Simulation summary

1. TaHf₃CN₃ (Pmmm): MACE-MPA-0 (machine-learned potential) average volume per atom 11.6 A^3/atom
2. Bi₂FeNb₄ (I4/mcm): DFT-r2SCAN average volume per atom 20.2 A^3/atom
3. Ba2Pd (I4/mmm): r²SCAN-L average volume per atom 40.3 A^3/atom
4. PdPt₂NiSc₄ (R3̄m): DFT-r2SCAN average volume per atom 17.3 A^3/atom
5. V₂O₃F₂ (C2/m): r²SCAN+U+rVV10 average volume per atom 11.3 A^3/atom
6. HgMgSe₂ (C2/c): DFT-PBEsol average volume per atom 24.2 A^3/atom
7. V₂Cr₃NaSe₈ (C2/m): DFT-r2SCAN average volume per atom 21.1 A^3/atom
8. AgSbTe (C2/m): r²SCAN+rVV10 average volume per atom 27.9 A^3/atom